Sr2HfRuO6 (C2/m) by r²SCAN -> conventional cell volume (Z = 2) 257.3 Å³
Ge2TiNbO6 (R3) by rVV10 -> conventional cell volume (hexagonal axes, 30 atoms) 435.1 Å³